With r²SCAN, we obtain for InIrY (space group P-62m) a Vzz(Y) of -2.57 ×10²¹ V/m², an asymmetry parameter η of the Y EFG tensor of 0.33, a Vzz(In) of 3.23 ×10²¹ V/m², an asymmetry parameter η of the In EFG tensor of 0.95, a magnitude of CQ(In) of 60.3 MHz and an In NQR frequency ν_NQR (highest line) of 9.27 MHz.
Calculations on UPS (space group P4/nmm) with r²SCAN yield a Vzz(P) of -12.2 ×10²¹ V/m², an asymmetry parameter η of the P EFG tensor of 0.00, a Vzz(S) of -0.98 ×10²¹ V/m², an asymmetry parameter η of the S EFG tensor of 0.00, a magnitude of CQ(S) of 1.65 MHz and a S NQR frequency ν_NQR (highest line) of 0.826 MHz.
Calculations on CoFeZrSi2 (space group I-4m2) with r²SCAN yield a Vzz(Zr) of -4.09 ×10²¹ V/m², an asymmetry parameter η of the Zr EFG tensor of 0.00, a magnitude of CQ(Zr) of 17.4 MHz, a Zr NQR frequency ν_NQR (highest line) of 5.22 MHz, a Vzz(Fe) of 0.73 ×10²¹ V/m² and an asymmetry parameter η of the Fe EFG tensor of 0.00.
Calculations on GaTiNi2 (space group P6_3/mmc) with r²SCAN yield a Vzz(Ni) of -3.17 ×10²¹ V/m², an asymmetry parameter η of the Ni EFG tensor of 0.00, a magnitude of CQ(Ni) of 12.4 MHz, a Ni NQR frequency ν_NQR (highest line) of 6.20 MHz, a Vzz(Ti) of -4.11 ×10²¹ V/m² and an asymmetry parameter η of the Ti EFG tensor of 0.00.